DFT results

Task: estimate the r2SCAN meta-GGA result for InCuO (space group C2/c).
Answer: shortest bond length from In to its first coordination sphere 2.354 Å and longest In–X distance (X = first-shell neighbor) 2.396 Å